According to r2SCAN+U (on a learned potential's structures, which DFT didn't relax again where its forces were small, with any size correction from that potential's own relaxations), ScVO₃ [Pnma] (remark: here with no correction for the supercell's size) has an Em (O vacancy, 3D) of 0.48 eV.